## Mg2InSbN4 (Pc), temperature: 900, bands: hse06, carriers: electrons, doping: 19
derived from AMSET without the carriers' screening of phonons (r2SCAN's bands fitted to HSE06's, with spin-orbit coupling), and from the phonons' Boltzmann equation (r2SCAN) results
peak n-type ZT at 900 K with the lattice thermal conductivity scaled from 300 K: 0.0359

## TlLaF$_4$ (Pnma), temperature: 300
derived from AMSET without the carriers' screening of phonons (r2SCAN's bands fitted to HSE06's, with spin-orbit coupling), and from the phonons' Boltzmann equation (r2SCAN) results
peak n-type ZT at 900 K with the lattice thermal conductivity scaled from 300 K: 0.367

## TlScSe$_2$ (R$\bar{3}$m), temperature: 300
derived from AMSET without the carriers' screening of phonons (r2SCAN's bands fitted to HSE06's, with spin-orbit coupling), and from the phonons' Boltzmann equation (r2SCAN) results
peak n-type ZT at 900 K with the lattice thermal conductivity scaled from 300 K: 1.50